Computed values

[r2SCANh] In4Sc2O9 [#165]: volume = 12.3 Å³ per atom
[HSE06] SrYAgS3 [Cmcm]: theoretical band gap = 2.68 eV